Computed values

Zn₃CdS₄ (P4̄3m); PET-OMAD-S (machine-learned potential); unit cell volume 164.1 Å³; number of formula units Z 1; volume per atom 20.51 Å³
Ba₇Fe₈CrAs₁₆O₄₄ (Pm); r²SCAN+U; unit cell volume (76 atoms) 1224 Å³